ilmenite-type NaNbO3 (space group #148) by DFT-r2SCAN => density 4.25 g/cm³, energy above competing phases -49 meV/atom, cohesive energy 5.95 eV/atom; vs experiment: NaNbO3 (orthorhombic, Pbcm): density = 4.55 g/cm³
cesium cadmium telluride (Cs2Cd5Te6) (space group #115) by r²SCAN+rVV10 => density 5.32 g/cm³, energy above competing phases 88 meV/atom, cohesive energy 2.46 eV/atom
LiH3F4 (space group #155) by DFT-PBE => density 1.94 g/cm³, energy above competing phases 16 meV/atom, cohesive energy 3.56 eV/atom
Li2MgSiS4 (space group Pmn21) by DFT-PBE => density 1.97 g/cm³, energy above competing phases -19 meV/atom, cohesive energy 3.87 eV/atom
TiGeSi4O12 (space group #82) by DFT-r2SCAN => density 1.93 g/cm³, energy above competing phases 67 meV/atom, cohesive energy 6.21 eV/atom
lithium thorium boride (LiThB) (space group #189) by DFT-PBE => density 7.99 g/cm³, energy above competing phases 322 meV/atom, cohesive energy 4.65 eV/atom, states at Fermi level 0.42 per eV per atom
rubidium strontium chloride (Rb2SrCl4) (space group #139) by r²SCAN+D3 => density 2.59 g/cm³, energy above competing phases 78 meV/atom
B33 ZrAl by DFT-r2SCAN => density 5.00 g/cm³, energy above competing phases 21 meV/atom, cohesive energy 5.16 eV/atom, states at Fermi level 0.58 per eV per atom; vs experiment: density = 5.02 g/cm³ (X-ray density, Guinier X-ray diffraction)
barium lutetium oxide (Ba3Lu4O9) (space group #155) by DFT-r2SCAN => density 7.99 g/cm³, energy above competing phases 9 meV/atom, cohesive energy 6.50 eV/atom
NdMnB2O8 (space group #2) by r²SCAN+rVV10 => density 3.73 g/cm³, energy above competing phases 144 meV/atom
Mg3TeO6 (space group #146) by DFT-PBE => density 4.48 g/cm³, energy above competing phases 17 meV/atom, cohesive energy 4.65 eV/atom; vs experiment: Mg3TeO6 (R-3): density = 4.45 g/cm³ (single crystal, X-ray density, X-ray diffraction)
sodium hafnium iodide (Na2HfI6) (space group #87) by r²SCAN+rVV10 => density 4.56 g/cm³, cohesive energy 3.12 eV/atom
barium tin arsenide (BaSn2As2) (space group #166) by r²SCAN+rVV10 => density 5.96 g/cm³, energy above competing phases -22 meV/atom, cohesive energy 3.72 eV/atom, states at Fermi level 0.009 per eV per atom
TlSrPbTaO6 (space group #4) by DFT-r2SCAN => density 9.13 g/cm³, energy above competing phases 48 meV/atom, cohesive energy 5.40 eV/atom
FePdF6 (space group P-1) by r²SCAN+U => density 4.55 g/cm³, energy above competing phases 45 meV/atom
Hg3(AsO4)I (space group #7) by DFT-r2SCAN => density 8.86 g/cm³, energy above competing phases 41 meV/atom, cohesive energy 2.61 eV/atom
HfAuAl (space group F-43m) by DFT-r2SCAN => density 10.95 g/cm³, cohesive energy 5.06 eV/atom
TaNb2N5 (space group Cmcm) by DFT-r2SCAN => density 7.06 g/cm³, energy above competing phases -2 meV/atom, cohesive energy 6.74 eV/atom
Fe3SbAs2O12 (space group P2/c) by r²SCAN+U => density 5.77 g/cm³, energy above competing phases 29 meV/atom
Pd-Rh compound PdRh3 (space group #221) by DFT-PBEsol => density 12.53 g/cm³, mean distance to the nearest neighbour 2.689 Å, lattice constant a 3.803 Å, mean distance from Pd to its 12 nearest neighbours 2.689 Å, mean distance from Rh to its 12 nearest neighbours 2.689 Å
potassium tin oxide (K2SnO2) (space group #19) by DFT-r2SCAN => density 3.50 g/cm³, energy above competing phases -12 meV/atom, cohesive energy 3.69 eV/atom
mercury iodide (HgI2) (space group #12) by r²SCAN+D4 => density 6.07 g/cm³; vs experiment: HgI2 (α (red, tetragonal), P42/nmc): density = 6.3 g/cm³
beta-CrO(OH) (space group #31) by r²SCAN+rVV10 => density 4.58 g/cm³, energy above competing phases -27 meV/atom, cohesive energy 4.93 eV/atom; vs experiment: CrO(OH) (bracewellite, Pnma): density = 4.47 g/cm³ (single crystal)
Ta2Be3Ga (space group P63/mmc) by DFT-r2SCAN => density 10.31 g/cm³, cohesive energy 5.35 eV/atom, states at Fermi level 0.39 per eV per atom